DFT results

compound  space group  system  functional  mean atomic volume [Å³/atom]
orthorhombic ordered ZnSe0.125Te0.875  #25  -  optB88-vdW+U  28.2
MgTiCo2  Fm-3m  -  r²SCAN  13.2
hexagonal ZrGe  #194  -  LDA  20.2
orthorhombic ordered In0.2Al0.8P0.2As0.8  #44  -  r²SCAN  23.4
tetragonal HfNi4S4  #121  biaxial ε∥ = -0.5%, (110) plane  PET-MAD-S 1.6 (machine-learned potential)  16.3
tetragonal Y5Ta2N5  #139  -  r²SCAN  15.5
tetragonal ordered Sc0.25Ga0.25Al0.5N  #111  ε_[001] = -3%, uniaxial  WC  11.7
tetragonal Ti3Mn4Al  #123  -  r²SCAN  14.1
orthorhombic ordered K0.5Na0.5AuTe  #38  -  vdW-DF  34.0
monoclinic LiRhP2O7  #4  -  r²SCAN  11.7
K3IrF7  Cm  -  r²SCAN  16.8
Ca2NiPdO6  R-3  R-3 order with 0% unlike pairs  HSE  11.8